{"compound": "tetragonal ZnLuAlSe4", "space_group": "I-4", "system": "at 2 GPa", "method": "DFT-PBEsol", "change in cell volume [%]": -15.51}
{"compound": "GdSc2ZnN", "space_group": "P4/mmm", "system": "at 7.5 GPa", "method": "DFT-PBEsol", "change in cell volume [%]": -6.368}
{"compound": "rhombohedral MgTe", "space_group": "R3m", "system": "at 1 GPa", "method": "DFT-r2SCAN", "change in cell volume [%]": -2.571}
{"compound": "TiP-type MoC", "system": "at 4 GPa", "method": "DFT-r2SCAN", "change in cell volume [%]": -1.093}
{"compound": "monoclinic TlSeS", "space_group": "P21/c", "system": "at 6 GPa", "method": "rev-vdW-DF2", "remark": "doubtful: the cells may differ in a second way, such as a distortion that only some of them made, so their differences needn't come from the stated change", "change in cell volume [%]": -20.32}